First-principles data

Within rVV10, HfCl$_{2}$ (No. 42) is found to have a cell volume of 257.5 Å³ and a number of formula units Z of 4.